Calculated properties

orthorhombic KAgO2 in Pmmm, #47, ε_biax = -1% in the (001) plane by PBEsol -> hole mass (harmonic mean over directions) 1.614 m_e, energy relative to the unstrained cell 1.438 meV/atom, mean in-plane stress, positive in tension -1.310 GPa
monoclinic Pd8Ge2Bi in C2/m, #12 by r2SCAN -> quadrupole coupling size (Bi) 328 MHz, highest NQR line (Bi) 53.8 MHz
K6Fe2O5 in Cm by r2SCAN+U -> spontaneous polarisation 2.2 μC/cm², switching barrier upper bound 2.4 meV/atom, polar well depth upper bound 2.4 meV/atom, ideal switching field upper bound 14.8 MV/cm, non-polar reference's energy above the crystal 2.4 meV/atom
hexagonal Lu3Y in P6_3/mmc, #194 by r2SCAN -> shear modulus 34 GPa, Young's modulus 81 GPa
Ca5MgGa2 in I4/mcm by r2SCAN -> resistivity times mean free path along worst axis 23.0 ×10⁻¹⁶ Ω m², spin polarisation of current 3 %
trigonal YSc3In2N6 in P3m1, #156, neutral scandium antisite on the indium site (site 1 of 2), 48-atom supercell, elemental reference states by PBEsol -> formation energy -4.19 eV
monoclinic Ba2GdUO6 in C2/m, #12 by r2SCAN+U shifted to the HSE06 gap -> onset of direct absorption at 1 per μm 5.33 eV, calculated onset above band gap 1.49 eV, onset of direct absorption at 10 per μm 5.56 eV, direct absorption at 589 nm 0.00 per μm, efficiency of an ideal solar cell 0.5 μm thick by direct absorption 0.0 %
orthorhombic InGaN2 in Pmc2_1, #26 by r2SCAN -> electronic permittivity 6.72, ionic permittivity 5.04, refractive index 2.59, birefringence 0.021, reflectance below the gap 0.196, electronic polarisability 8.36 Å³ per formula unit
orthorhombic Zr4Co3Ni in Pmm2, #25 by r2SCAN -> states at the Fermi level per eV per atom of its element (Zr 4d) 0.82, states at the Fermi level per eV per atom of its element (Co 3d) 0.47, states at the Fermi level per eV per atom of its element (Ni 3d) 0.31
tetragonal LiIn3 in I4/mmm, #139 by HSE06 -> formation energy -0.17 eV per atom
trigonal InAl4BSb6 in P3m1, #156 by SevenNet-0 (machine-learned potential) -> volume 29.0 Å³ per atom
HfZrO4 (HZO) in Pc, #7, tungsten–vacancy defect pair (W_Hf–Vac_Hf), long-range-ordered alloy by PBE0 (remark: the host may rearrange around W_Hf–v_Hf(+1); W_Hf–v_Hf can rearrange into a lower defect; a level of W_Hf–v_Hf may be missing) -> metastable transition level above valence band (+1/0) 2.03 eV
Ta2AlC MAX phase in P63/mmc by SevenNet-0 (machine-learned potential) -> lowest optical phonon at the zone centre (negative if imaginary) 37.82 cm⁻¹
monoclinic HfTiSe4 in P2_1, #4 by SCAN -> mean electron effective mass 0.75 electron masses
triclinic MgMo3S4 in P-1, #2 by r2SCAN shifted to the HSE06 gap -> refractive index at long wavelengths 3.49, electronic permittivity 12.2, refractive index at 589 nm 4.40, birefringence at long wavelengths 0.181, birefringence at 589 nm 0.612, onset of direct absorption at 1 per μm 2.08 eV
rhombohedral CuZnS2 in R3m, #160 by r2SCAN -> nearest neighbours (Cu–S) 2.26 Å, nearest neighbours (Zn–S) 2.30 Å